Computed values

We ran MACE-MPA-0 (machine-learned potential) on arsenic incorporated on the bismuth sublattice (As_Bi) in SrAuBi [P6₃/mmc, hexagonal] (1 in every 8 substituted) and found that its substitutional energy is -0.42 eV.
We ran LDA on lead incorporated on the rhodium sublattice (Pb_Rh) in ScZnRhO₄ [Imma, orthorhombic] (1 in every 4 substituted) (remark: doubtful: it includes the strain energy of another functional's geometry) and found that its substitutional energy is 0.82 eV.